Simulation summary

* crystalline HfNbC2 on amorphous HfO2 with 4.5 O/nm² between them: r2SCAN with HSE06 band edges (remark: a learned potential made the glass; doubtful) hole barrier height 4.204 eV